DFT results

CsLiSe (P-6m2) by r2SCAN meta-GGA -> volume 31.0 A^3/atom
BiCdSrH (P4/nmm) by HSE06 hybrid DFT (remark: with a line 65% as strong at 748 cm⁻¹) -> position of the strongest Raman peak (HSE06) 96 cm⁻¹
Y3Pd2Au (Cmmm) by r2SCAN meta-GGA -> optical absorption per unit volume of a small spherical particle in water between 400 and 700 nm 34 μm²/μm³, optical absorption per unit volume of a small spherical particle in water between 700 and 1350 nm 8.6 μm²/μm³
K3BAs2 (C2/c), point defect V_B, defect formation energy minimized over growth conditions by r²SCAN+rVV10 with HSE06 band edges -> midgap formation energy 0.00 eV
SnMgCa2 (Fm-3m) by r2SCAN meta-GGA -> reflectivity for light of wavelength 450 nm 63 %, reflectivity for light of wavelength 550 nm 54 %, reflectivity for light of wavelength 633 nm 48 %, reflectivity for light of wavelength 650 nm 47 %
Ca2TiSnSi2O10 (P-1), interstitial H, in the growth that favours it most by r²SCAN with HSE06 band edges (remark: further charges may be stable) -> midgap formation energy 0.08 eV
Zn5PbSe4Te2 (P3m1) by r2SCAN meta-GGA -> formation enthalpy -0.64 eV per atom
R-Nb2O5 (C2/m), point defect F_O, on the 4i (0.15, 0, 0.51) site by HSE06 hybrid DFT (remark: further charges may be stable) -> ZPL position for hole capture by a center of charge 0 3.32 eV, reorganization energy for hole capture by the q = 0 defect 0.43 eV, mean phonon energy ħω for hole capture at q = 0 92 meV, lower bound on the HR factor for hole capture at charge 0 4.6, classical hole capture barrier (q = 0) 4.92 eV, Eem (radiative h⁺ capture, initial charge 0) 2.89 eV
Ga4Au3CuSr2 (P-4m2) by r2SCAN meta-GGA -> ħω_p 5.15 eV, Fermi velocity vF (rms) 7.12 ×10⁵ m/s, bulk resistivity × electron mean free path 13.7 ×10⁻¹⁶ Ω m², ħω_p,min 3.99 eV, ħω_p (max) 5.64 eV, ρλ product along the best axis 10.9 ×10⁻¹⁶ Ω m²
CaSi6N8 (Imm2) by r2SCAN meta-GGA (remark: without LO-TO splitting) -> top zone-centre optical mode 1106 cm⁻¹
Y2CTe (R-3m) by r2SCAN meta-GGA -> ε″ (interband, 0.5 eV) 0.42, ε″ (interband, 0.75 eV) 2.7, ε″ (interband, 1 eV) 5.7, ε″ (interband, 1.25 eV) 6.8, ε″ (interband, 1.5 eV) 7.4, ε″ (interband, 2 eV) 9.4
Mn2Sr3O6 (I4/mmm), at T = 300 K by r²SCAN+U -> phonon frequency below which 50% of the heat is carried for a grain size of 100 nm 105 cm⁻¹, phonon frequency below which 90% of the heat is carried for a grain size of 100 nm 328 cm⁻¹
Ti3NiSi3 (C2/m) by r2SCAN meta-GGA -> stiffness matrix element C44 115 GPa, stiffness matrix element C55 92.8 GPa, stiffness matrix element C66 90.5 GPa, stiffness matrix element C15 5.8 GPa, stiffness matrix element C25 2.9 GPa, stiffness matrix element C35 3.3 GPa
CeNiSi2 (Cmcm) by r²SCAN+rVV10 -> site magnetic moment (max.) 0.65 μ_B, magnetization 0.00 T, unsigned degree of spin polarisation at EF 0.00 %, energy by which FM order is favored over the best competing order -11 meV per magnetic atom
HfTa3C4 (Pmmm) by DFT (PBEsol) -> formation enthalpy -0.78 eV per atom
PdAu3In (Cmcm) by r2SCAN meta-GGA -> ħω_p (intraband, unscreened) 6.77 eV, smallest principal value of unscreened ħω_p 5.60 eV, localised surface plasmon Q factor (−ε1/ε2) for 633 nm light 1.1, solar absorptance αs (opaque) 29 %, T_lum (film thickness 10 nm) 38 %, width of the hyperbolic region 0.00 eV
monolayer GeSe supported on TaS2 by r²SCAN+rVV10 with HSE06 band edges (remark: this method failed a lab check: a barrier's change between two contacts, against spectra) -> electron Schottky barrier 1.85 eV, hole Schottky barrier 0.0233 eV
Sn2Pd6S (P-62m) by r2SCAN meta-GGA -> volume 16.3 A^3/atom
MoO3(100) on a Sc2Se3(001) substrate by r²SCAN+rVV10 with HSE06 band edges -> VBM of MoO3 relative to Sc2Se3 -2.87 eV, CBM of MoO3 relative to Sc2Se3 -0.911 eV
Zn2TeSe (Cm), interstitial H, in the growth that favours it most by r²SCAN+rVV10 with HSE06 band edges -> midgap formation energy 2.28 eV
ZnLaSbO (P4/nmm) by r2SCAN meta-GGA -> N(EF) with SOC 0.004 per eV per atom
BiInPt2Ti2 (I-42d) by r2SCAN meta-GGA -> CBM effective mass 1.30 m_0
PbRaSi (Pmn2_1) by r2SCAN meta-GGA -> crystallographic density Dx 6.91 g/cm3, signed distance to the hull of all other phases (positive above) 40 meV atom⁻¹, cohesive energy (E_coh) 3.42 eV per atom
RuBaTeO6 (P312) by r2SCAN meta-GGA -> number of 5p electrons per barium atom in filled states 5.9, DOS-weighted average of E − E_VBM over occupied Ba 5p states -11.99 eV, number of 4d electrons per ruthenium atom in filled states 5.8, DOS-weighted average of E − E_VBM over occupied Ru 4d states -3.74 eV, number of 5s electrons per tellurium atom in filled states 0.8, DOS-weighted average of E − E_VBM over occupied Te 5s states -10.65 eV
B1 ZrC by r²SCAN-L -> formation enthalpy -1.02 eV per atom; vs observed: formation enthalpy = -45 kcal/mol (NaCl type)
Ga3Co4Ge (P4/mmm) by r2SCAN meta-GGA -> real part of the dielectric function at 633 nm 1.6, imaginary permittivity ε″ at 633 nm 15
MgLiFrTe2 (I-4m2) by HSE06 hybrid DFT -> calculated band gap Eg 3.16 eV
In2Mg3Sr (P6/mmm) by r²SCAN+rVV10 -> ⟨γ⟩_Wulff 0.758 J/m2, dominant facet family's share of the equilibrium crystal shape (ECS) area 44 %, equilibrium morphology flatness 1, elongation of the equilibrium morphology 1.09, Wadell sphericity of the Wulff polyhedron 0.96, energy of formation of a 5 nm nanocrystal -0.090 eV per atom
Li3CuF6 (Pna21) by r2SCAN meta-GGA -> magnetization 0.24 T
Pt3PdSi8 (C2/m) by MACE-MPA-0 (machine-learned potential) -> bulk modulus B0 166 GPa
Au3PtSr6 (P2_1/c) by r2SCAN meta-GGA -> ħω_p 2.14 eV, Fermi velocity vF (rms) 3.42 ×10⁵ m/s, bulk resistivity × electron mean free path 39.5 ×10⁻¹⁶ Ω m², ħω_p,min 1.79 eV, ħω_p (max) 2.45 eV, ρλ product along the best axis 32.4 ×10⁻¹⁶ Ω m²
vacancy-ordered double perovskite Rb2SeBr6, +1.2% uniaxial deformation along [111] by DFT (PBEsol) (remark: doubtful) -> CBM effective mass 0.34 m_0